Simulation summary

Task: estimate the r2SCANh result for Ti₃GeO₈ (Cmmm, #65).
Answer: conventional cell volume 241.0 Å³, number of formula units Z 2 and volume per atom 10.04 Å³

Task: estimate the r2SCAN+rVV10 result for Mg3CdTe4 (P-4m2).
Answer: conventional cell volume 269.4 Å³ and number of atoms in the cell 8

Task: estimate the HISS+SOC result for Ga₂Ni₄TiY (P6̄m2, #187).
Answer: conventional cell volume (8 atoms) 115.3 Å³ and volume per atom 14.41 Å³

Q: What does LAK give for GaIn₄N₃As₂ (R3m, #160)?
A: The conventional cell volume (hexagonal axes, 30 atoms) is 603.3 Å³.

Task: estimate the MACE-MPA-0 (machine-learned potential) result for NiCoCr₆Nb₂Ti₂ (P2/m, #10).
Answer: conventional cell volume 161.7 Å³ and number of atoms in the cell 12

Q: What does HISS give for ZnSr₂O₂Cl₂ (I4/mmm, #139)?
A: The conventional cell volume is 250.2 Å³ and the number of atoms in the cell is 14.

Q: What does DFT-r2SCAN give for PtIrScMg (P4mm, #99)?
A: The conventional cell volume is 64.28 Å³ and the number of atoms in the cell is 4.

Task: estimate the DFT-PBE result for Ti₃Si₃N₈ (P6̄, #174).
Answer: conventional cell volume (14 atoms) 173.4 Å³

Q: What does DFT-PBEsol give for PtRb₂H₄ (I4/mmm, #139)?
A: The conventional cell volume is 282.9 Å³, the number of atoms in the cell is 14 and the volume per atom is 20.21 Å³.

Q: What does DFT-r2SCAN give for BaSrAl4O8 (P-31m)?
A: The conventional cell volume is 190.1 Å³ and the number of atoms in the cell is 14.

Task: estimate the DFT-r2SCAN result for Al₃Cu₂ (I4/mmm, #139).
Answer: conventional cell volume (10 atoms) 137.8 Å³

Q: What does DFT-PBEsol give for AlRbS₂ (C2/c, #15)?
A: The conventional cell volume is 444.1 Å³ and the number of atoms in the cell is 16.

Q: What does DFT (LDA) give for Ga₃Ru₄Zr (P4/mmm, #123)?
A: The conventional cell volume is 111.5 Å³ and the number of atoms in the cell is 8.

Task: estimate the DFT (LDA) result for AuScZn2 (Fm-3m).
Answer: conventional cell volume 243.4 Å³, number of formula units Z 4 and volume per atom 15.21 Å³

Q: What does DFT-r2SCAN give for Hg₂PBrCl (C2/m, #12)?
A: The conventional cell volume (20 atoms) is 500.6 Å³.

Q: What does GFN1-xTB (tight binding) give for 3C-germanium carbide?
A: The conventional cell volume (8 atoms) is 99.36 Å³.

Q: What does DFT-PBEsol give for BaScSnF (P4/nmm)?
A: The conventional cell volume is 213.8 Å³ and the number of formula units Z is 2.

Q: What does DFT-PBEsol give for NbBiLi₂O₆ (R3̄, #148)?
A: The conventional cell volume (hexagonal axes, Z = 3) is 336.1 Å³ and the volume per atom is 11.20 Å³.

Q: What does r2SCAN+rVV10 give for Zn3Sn2P4Te (F222)?
A: The conventional cell volume (Z = 12) is 2806 Å³.

Q: What does PET-OMat-S (machine-learned potential) give for Ru₃W (P6₃/mmc, #194)?
A: The conventional cell volume is 114.7 Å³ and the number of formula units Z is 2.

Task: estimate the rMS-RPBEl result for Ta₂ZrHfSi₂ (Cm, #8).
Answer: conventional cell volume 207.6 Å³ and number of formula units Z 2

Q: What does PET-OMAD-S (machine-learned potential) give for NiAs-type aluminum arsenide?
A: The conventional cell volume is 72.08 Å³ and the number of formula units Z is 2.

Q: What does r2SCAN+rVV10 give for In3Sn4Te8 (C2/m)?
A: The conventional cell volume (30 atoms) is 936.3 Å³ and the volume per atom is 31.21 Å³.

Task: estimate the DFT-PBEsol result for AlWNb (P6̄m2, #187).
Answer: conventional cell volume (3 atoms) 49.26 Å³

Q: What does DFT-HSE06 give for HgIrBa₂N (P4/mmm, #123)?
A: The conventional cell volume is 129.9 Å³, the number of atoms in the cell is 5 and the volume per atom is 25.99 Å³.

Task: estimate the r2SCAN+D3(BJ) result for RhPdCuAl (F-43m).
Answer: conventional cell volume (Z = 4) 207.7 Å³

Task: estimate the r2SCAN+rVV10 result for Hf4ZnGa10Al (P4mm).
Answer: conventional cell volume 263.0 Å³ and number of formula units Z 1

Task: estimate the PET-OMat-S (machine-learned potential) result for AlGa₂TiP₄ (Pm, #6).
Answer: conventional cell volume (8 atoms) 171.0 Å³

Task: estimate the r2SCAN+rVV10 result for Rb2V3O8 (P4bm).
Answer: conventional cell volume (26 atoms) 429.8 Å³ and volume per atom 16.53 Å³

Q: What does DFT-PBE give for copper niobium sulfide (P4̄2m, #111)?
A: The conventional cell volume (8 atoms) is 156.3 Å³.

Q: What does DFT-PBEsol give for BaKSb (F4̄3m, #216)?
A: The conventional cell volume (Z = 4) is 538.1 Å³ and the volume per atom is 44.84 Å³.

Q: What does DFT-r2SCAN give for Li2AuGa2 (R-3m)?
A: The conventional cell volume (hexagonal axes) is 221.7 Å³ and the number of atoms in the cell is 15.